First-principles data

| compound | symmetry | system | functional | result |
|---|---|---|---|---|
| orthorhombic manganese(II) aluminate | Imma, No. 74 | evaluated at temperature T = 600 K | r2SCAN+U | a-axis lattice thermal conductivity of a single 100 nm grain 5.3 W/(m·K); lattice thermal conductivity κ_L of an individual 100 nm crystallite along the b axis 5.4 W/(m·K); c-axis lattice thermal conductivity of a single 100 nm grain 5.2 W/(m·K) |
| Y3FeO6 | Cmc21 | - | r2SCAN+U | switching energy barrier ΔE (upper limit) 190 meV per atom; polar double-well depth (upper bound) 190 meV per atom; intrinsic coercive field E_c (upper bound) 140 MV/cm; E_nonpolar − E_polar 190 meV per atom |
| Ca2BiPtO6 | P21/c | - | r2SCAN meta-GGA | size of the Bi NMR quadrupolar coupling C_Q 67.3 MHz; frequency of the uppermost Bi NQR line 10.9 MHz |
| Ba3Ce2(CO3)5F2 | C2/m | (001) surface, ending in F over Ba, from the bulk band edges | r2SCAN+U | surface electron affinity (EA) 1.34 eV |